crystal & space group & system & theory & remark & result & experiment \\
\hline
La3MnO6 & Cmc21 & - & r2SCAN+U & - & electron mass parallel to the c-axis 9.1 m_e; electron mass parallel to the b-axis 15 m_e & - \\
SnVO₂ & R-3m & - & hybrid DFT (HSE06) & - & cell volume per atom 13.6 A^3/atom & - \\
ordered Mg₀.₂₅Cd₀.₂₅Zn₀.₅Te & I-42m & - & r2SCAN+rVV10 & - & n(Te 5p) per atom summed over filled states 5.1; Te 5p-band center vs. VBM (occupied states) -2.06 eV & - \\
HfZnO₃ & R3c & uniaxially strained by +1.5% along [1-100] & DFT-PBEsol & - & E(ε) − E(0) 1.668 meV/atom; uniaxial stress σ (positive in tension) 3.110 GPa & - \\
MgScZr & P4/nmm & - & DFT-PBEsol & - & elastic tensor component C33 85.57 GPa; elastic tensor component C44 50.59 GPa; ħω_p (directional average) 3.352 eV; in-plane Drude plasma frequency 3.822 eV; ħω_p,c 2.117 eV; (ρλ)_avg over directions 17.82 10⁻¹⁶ Ω m² & - \\
FeCuEuRaO₅ & P4mm & - & r2SCAN+U & - & theoretical min. direct gap 0.36 eV; bandgap calculated with spin–orbit coupling (SOC) 0.31 eV & - \\
Ta3NiAl2N & Fd-3m & - & DFT (r2SCAN) & - & heat of formation -0.79 eV per atom & - \\
Ir₂RhNi₈ & C2/m & - & r2SCAN + SOC & - & spin magnetization 0.78 T & - \\
Ti2Ta5 & I4/mmm & - & DFT (r2SCAN) & - & ρλ product along the least favorable axis 18.5 ×10⁻¹⁶ Ω m² & - \\
InZn₂Mg & Amm2 & - & DFT (r2SCAN) & - & 400–700 nm absorption cross section per volume of a sphere in water in the small-particle limit 5.8 μm²/μm³; 700–1350 nm absorption cross section per volume of a sphere in water in the small-particle limit 2.0 μm²/μm³ & - \\
Rb2CuCl3 & Pnma & holes & r2SCAN + SOC & The holes are so heavy that they may hop rather than move in bands, which the calculation assumes & Seebeck coefficient (1e+18 cm⁻³ doping, 900 K) 851 μV K⁻¹; Seebeck coefficient (1e+19 cm⁻³ doping, 900 K) 652 μV K⁻¹; Seebeck coefficient (1e+20 cm⁻³ doping, 900 K) 454 μV K⁻¹; Seebeck coefficient (1e+21 cm⁻³ doping, 900 K) 257 μV K⁻¹ & - \\
C₄H₈Cl₂N₈Zn & P-1 & - & hybrid DFT (HSE06) & - & theoretical min. direct gap 5.96 eV; bandgap calculated with spin–orbit coupling (SOC) 5.84 eV & - \\
ordered Sc₀.₁₂₅Ga₀.₈₇₅N & Cm & Ga-on-Sc antisite (Ga_Sc), at the allowed chemical potentials that minimize its formation energy & r2SCAN with HSE06 band edges & Its formation energy is below zero at every Fermi level, so either the crystal takes up this defect in bulk, or a competing phase that would limit it isn't listed & formation energy with the Fermi level at midgap -1.23 eV & - \\
SrInSi & C2/m & - & DFT (r2SCAN) & - & real part of the dielectric function at 633 nm -0.21; imaginary permittivity ε″ at 633 nm 12 & - \\
ZnBe₂Se₂Te & I-4m2 & - & HSEsol & - & theoretical E_gap 2.87 eV & - \\
Sc6Si2Se3S & C2/m & - & DFT (r2SCAN) & - & elastic modulus c46 -8.9 GPa & - \\
CrTiB & C2/m & - & DFT (r2SCAN) & - & principal component of the electric field gradient at the titanium site 0.86 ×10²¹ V/m²; quadrupole asymmetry parameter for titanium 0.63; magnitude of CQ(Ti) 5.13 MHz; highest zero-field quadrupole resonance frequency of the Ti nuclei 1.05 MHz; principal component of the electric field gradient at the chromium site 3.00 ×10²¹ V/m²; quadrupole asymmetry parameter for chromium 0.56 & - \\
Re₇CN₂ & Amm2 & - & DFT (r2SCAN) & - & surface energy of the easiest face's energetically favored termination at the upper limit of the C chemical potential 1.22 J/m²; WF of the most easily formed facet in its most stable termination at the carbon-rich chemical potential limit 6.19 eV & - \\
AmFr₈O₆ & R-3 & - & r2SCAN+rVV10 & - & heat of formation -1.54 eV per atom & - \\
dinickel trisulfide & R-3 & - & DFT (r2SCAN) & - & heat of formation -0.38 eV per atom & - \\
InY₄Si & P2₁/m & - & DFT (r2SCAN) & - & intraband plasma frequency 1.57 eV; square root of the mean-square Fermi velocity 2.14 ×10⁵ m/s; ρλ 47.5 ×10⁻¹⁶ Ω m²; lowest free-carrier plasma energy 1.24 eV; maximum plasma energy ħω_p 1.75 eV; resistivity scaling figure of merit ρλ for the best axis 40.0 ×10⁻¹⁶ Ω m² & - \\
Be3Rh2I12 & P622 & (0001) surface & DFT (r2SCAN) & - & γ_surf 0.01 J/m² & - \\
WSc₂C₂ & C2/c & - & DFT (r2SCAN) & - & reflectivity for light of wavelength 450 nm 36 %; reflectivity for light of wavelength 550 nm 34 %; reflectivity for light of wavelength 633 nm 44 %; reflectivity for light of wavelength 650 nm 45 % & - \\
ordered W₀.₅Mo₀.₅Te₀.₅Se₁.₅ & P-6m2 & temp. 600 K & r2SCAN+rVV10 & - & κL,a 20 W/m·K; κph ∥ b 20 W/m·K; κL along c 0.70 W/m·K & - \\
tetraboron carbide & P-1 & - & hybrid DFT (HSE06) & - & theoretical E_gap 3.76 eV & B4C (rhombohedral, R-3m): band gap = 2.1 eV (298 K, listed as direct) \\
a-Co₅₉Ta₂₀Fe₁₅B₆ & - & - & DFT (r2SCAN) & a learned potential made the glass & harmonic lattice specific heat CV at 500 K 0.300 J g⁻¹ K⁻¹; harmonic lattice specific heat CV at 600 K 0.303 J g⁻¹ K⁻¹ & - \\
Tutton salt Tl₂Ni(SO₄)₂·6H₂O & - & - & r2SCAN+U & - & site-resolved magnetic moment (Ni) 1.73 μB & - \\
Ba₂SbSe₃ & Immm & - & r2SCAN+rVV10 & - & reflectivity for light of wavelength 450 nm 26 %; reflectivity for light of wavelength 550 nm 19 %; reflectivity for light of wavelength 633 nm 30 %; reflectivity for light of wavelength 650 nm 31 % & - \\
AlPd₄Sc₂La & R-3m & - & DFT (r2SCAN) & - & heat of formation -0.86 eV per atom & - \\
SnAg₂Se₂S & Cmc2₁ & F replacing Se (F_Se), at the allowed chemical potentials that minimize its formation energy & r2SCAN+rVV10 with HSE06 band edges & - & defect formation energy ΔHD,q (q = +1, EF = EV) 0.58 eV; defect formation energy ΔHD,q (q = -1, EF = EV) 1.84 eV & - \\
CoSiN₂ & P6₃/mmc & - & RPA@r2SCAN & - & heat of formation 0.34 eV per atom & - \\
CaFeTiP₃O₁₂ & R3c & - & r2SCAN+U & - & gravimetric heat capacity at constant volume (298 K) 0.688 J g⁻¹ K⁻¹ & - \\